Computed values

MACE-MPA-0 (machine-learned potential) run on orthorhombic Mo2TaNbC4 (Pmm2, No. 25) finished: unit cell volume = 87.54 Å³, number of atoms in the cell = 8
PBE+D3(BJ) run on trigonal NbTi2ReS8 (P3m1, No. 156) finished: unit cell volume = 217.1 Å³, number of formula units Z = 1
r2SCAN meta-GGA run on tetragonal AgCdZnAlTe4 (I-4, No. 82) finished: unit cell volume = 499.0 Å³, number of formula units Z = 2
DFT (PBEsol) run on Mo3Cr3Ge2 (R32) finished: unit cell volume (hexagonal axes) = 318.8 Å³, number of atoms in the cell = 24, volume per atom = 13.28 Å³
r2SCAN+rVV10 run on LaCo2NiC (P4/mmm) finished: unit cell volume (5 atoms) = 63.18 Å³
DFT (PBEsol) run on rhombohedral Ta2NbB6 (R-3m, No. 166) finished: unit cell volume (hexagonal axes, 27 atoms) = 244.7 Å³
HSE06 hybrid DFT run on orthorhombic CsRbLi2SSe (Amm2, No. 38) finished: unit cell volume = 427.9 Å³, number of atoms in the cell = 12
SevenNet-l3i5 (machine-learned potential) run on tetragonal CrPt2Ni (P4/mmm, No. 123) finished: unit cell volume = 54.95 Å³, number of atoms in the cell = 4
r2SCAN+rVV10 run on rhombohedral Ag3SeBr (R3m, No. 160) finished: unit cell volume (hexagonal axes, 15 atoms) = 366.0 Å³, volume per atom = 24.40 Å³
DFT (PBEsol) run on rhombohedral InAl2CNO (R-3m, No. 166) finished: unit cell volume (hexagonal axes) = 417.1 Å³, number of atoms in the cell = 36, volume per atom = 11.59 Å³
r2SCAN meta-GGA run on cubic YB6 (Pm-3m, No. 221) finished: unit cell volume = 68.29 Å³, number of atoms in the cell = 7
r2SCAN+rVV10 run on tetragonal Al2SnTe (I-42d, No. 122) finished: unit cell volume (Z = 4) = 480.2 Å³